Formula	Symmetry	Case	Functional	Result
orthorhombic Mg<sub>2</sub>Au<sub>3</sub>Zn<sub>2</sub>	Cmmm	-	r2SCAN	plasma frequency 7.55 eV; rms Fermi velocity 12.2 ×10⁵ m/s; resistivity times mean free path 11.0 ×10⁻¹⁶ Ω m²; lowest plasma frequency 7.10 eV; highest plasma frequency 8.09 eV; resistivity times mean free path along best axis 9.58 ×10⁻¹⁶ Ω m²
monoclinic Ca<sub>2</sub>BiScO<sub>6</sub>(0 0 1) slab	P2<sub>1</sub>/c	-	r2SCAN	surface energy 1.24 J/m2
monoclinic Cu<sub>2</sub>ZrSe<sub>3</sub>	C2/m	-	r2SCAN	energy above hull 0.0 meV/atom; cohesive energy 4.40 eV/atom; density 5.93 g/cm³
monoclinic Ca<sub>2</sub>PtSnO<sub>6</sub>	P2<sub>1</sub>/c	p-type carriers	HSE06+SOC	highest power factor over relaxation time (300 K) 6.5 ×10¹⁰ W/(m K² s); highest power factor over relaxation time (600 K) 15 ×10¹⁰ W/(m K² s); highest power factor over relaxation time (900 K) 18 ×10¹⁰ W/(m K² s)